DFT results

formula; space group; functional; remark; result
Ni₂AgCu; Fm3̄m, no. 225; PBE; -; magnetic moment 0.40 μB per formula unit
HoAsO₄; I4₁/amd, no. 141; r2SCAN; 4f moments left out; magnetic moment 0.00 μB/formula unit
Cr5Mn; Cmmm; PBEsol; -; M_tot 0.19 μB per formula unit
double perovskite Pb₂MgTeO₆; R3̄, no. 148; r2SCAN; -; net moment 0.00 μB/formula unit